1. Nb4O5 (space group P4_2/nmc), Nb-site Zr (ZrNb), substitution level 1/16: optPBE-vdW (remark: doubtful: it includes the strain energy of another functional's geometry) ΔE_sub -1.15 eV
2. Ga6AlP2As5 (space group Cm), Ga-site Zn (ZnGa) (site 6 of 6), substitution level 1/12: PBEsol ΔE_sub 0.80 eV